Computed values

crystal, symmetry, theory, result
Al2W3O12, Pbcn, PBE+U, unit cell volume 1093 Å³; number of atoms in the cell 68
Ga4NP2As, P3m1, SCAN, unit cell volume 148.1 Å³; number of atoms in the cell 8
Li2SrSnS4, I-42m, r²SCAN, volume of the unit cell (16 atoms) 358.6 Å³; volume per atom 22.41 Å³
ZrAl, Pnma, HSE12s, volume of the unit cell (Z = 4) 154.4 Å³
1T-HfSe2, P-3m1, optB88-vdW, unit cell volume 77.15 Å³; number of formula units Z 1; volume per atom 25.72 Å³
simple cubic P, -, SCAN+rVV10, conventional cell volume (1 atom) 14.21 Å³
BaSrZnF6, Imm2, PET-MAD-S 1.6 (machine-learned potential), cell volume V (Z = 2) 274.3 Å³; volume per atom 15.24 Å³
TeSe2, P1, GGA-PBEsol, unit cell volume (3 atoms) 77.89 Å³